We ran r²SCAN on ordered LaAgSn$_{0.5}$Si$_{0.5}$ [P3m1, no. 156] and found that its interband ε2 (3 eV) is 11 and its interband ε2 (5 eV) is 9.1.
We ran r²SCAN on Ni$_{3}$Sb [Pmmn, no. 59] and found that its formation energy is -0.1 eV per atom. When it is measured, the formation enthalpy is -75.3 kJ/mol, or -0.195 eV/atom (δ).